## C20H12CuN2O4 (No. 15)
r2SCAN+rVV10 shifted to the HSE06 gap results
refractive index at 589 nm (along b): 1.73
refractive index at 589 nm (at 8° from a): 1.73
refractive index at 589 nm (nearly perpendicular to the ab plane): 2.02

## La2SrTe4 (No. 122)
r2SCAN+rVV10 shifted to the HSE06 gap results
refractive index at 589 nm (across c): 3.65
refractive index at 589 nm (along c): 3.66

## Ta3NbV4O20 (Pm)
r2SCAN shifted to the HSE06 gap results
refractive index at 589 nm (at 16° from a): 2.14
refractive index at 589 nm (at 16° from c): 2.14
refractive index at 589 nm (along b): 2.16

## AgAsMoO6 (No. 163)
r2SCAN shifted to the HSE06 gap results
refractive index at 589 nm (across c): 2.78
refractive index at 589 nm (along c): 2.66